Calculations on the (10-13) surface of YZr2N3 (space group P-3m1) with DFT-r2SCAN yield a surface formation energy of 1.77 J m-2.

Calculations on CaTi2SnO6 (space group Amm2) with r2SCAN + SOC yield an electrical conductivity per relaxation time σ/τ of the undoped material at 900 K of 5.2e-05 ×10¹⁸ per Ω m s.

With DFT-r2SCAN, we obtain for Gd2GeO5 (space group P21/c) a single-crystal elastic constant C46 of -20.7 GPa.

Calculations on the Hf-Cu-Al compound HfCu2Al5 (space group I4/mmm) with DFT-r2SCAN yield a bare Drude plasma energy of 5.50 eV, a lowest bare plasma energy over all polarisations of 3.89 eV, a ħω of the lowest plasmon of 16.83 eV, an opaque-surface solar absorptance α_sol of 37 %, a VLT (10 nm film) of 15 % and a spectral width of the indefinite-permittivity range of 0.18 eV.